DFT results

| Formula | Symmetry | Functional | Result |
|---|---|---|---|
| S2Sb2Se | #166 | r2SCAN+rVV10 | monolayer electron affinity χ 5.05 eV; monolayer thickness excluding van der Waals radii 6.67 angstrom; relaxation strain of the exfoliated layer -0.3 %; bulk interlayer spacing 9.43 angstrom; distance of closest approach between atoms of different layers 3.59 angstrom |
| AtGdO | #129 | r2SCAN+rVV10 | monolayer electron affinity χ 2.95 eV; monolayer thickness excluding van der Waals radii 6.19 angstrom; relaxation strain of the exfoliated layer 0.0 %; bulk interlayer spacing 9.49 angstrom; distance of closest approach between atoms of different layers 4.35 angstrom |
| GePtSe4 | #12 | r2SCAN+rVV10 | monolayer electron affinity χ 4.75 eV; monolayer thickness excluding van der Waals radii 2.89 angstrom; bulk interlayer spacing 5.80 angstrom; distance of closest approach between atoms of different layers 3.62 angstrom |